DFT results

DFT-PBEsol predicts that ordered Mo0.5W0.5C (Pmm2, no. 25) (superlattice with 1/1 periodicity) has a mean distance from Mo to its 6 nearest neighbours of 2.189 Å.